Computed values

We ran r²SCAN + SOC on Co2RhIrSe8 (P2/m) and found that its net spin magnetization is 0.19 T.
We ran r²SCAN + SOC on Co2ZrGe (Fm-3m) and found that its net spin magnetization is 0.42 T.
When Mn3Ni5 (Cmmm) is calculated with r²SCAN + SOC, the net spin magnetization is 0.75 T.
When V2MoCo9 (P4/mmm) is calculated with r²SCAN + SOC, the net spin magnetization is 0.41 T.
We ran r²SCAN + SOC on Fe14ZnAl (P4/mmm) and found that its net spin magnetization is 2.20 T.